Formula  Space group  Case  Functional  Average O 1s screening shift [eV]
KNO2F(NO3)  Amm2  element: O  r2SCAN  3.10
Sr₁₀V₆O₂₅ (strontium vanadium oxide)  P-6  element: O  r2SCAN  1.52
ScO(OH)·H₂O  P2₁  element: O  r2SCAN  2.69
AlO(OH)·H₂O  P2₁  element: O  r2SCAN  3.31